Computed values

LuAlF6 (space group Fm-3m) by HSE06 -> theoretical smallest direct band-gap energy Eg,dir 9.47 eV, density ρ 4.28 g/cm3, energy above the convex hull of competing phases -14 meV atom⁻¹
K2TlBi (space group Fm-3m) by r2SCAN+rVV10 -> theoretical smallest direct band-gap energy Eg,dir 0.79 eV
CsLuI4 (space group P2/c) by HSEsol -> theoretical smallest direct band-gap energy Eg,dir 4.32 eV, density ρ 4.54 g/cm3, energy above the convex hull of competing phases 51 meV atom⁻¹
MnHfF6 (space group Cmcm) by r2SCAN+U -> theoretical smallest direct band-gap energy Eg,dir 5.26 eV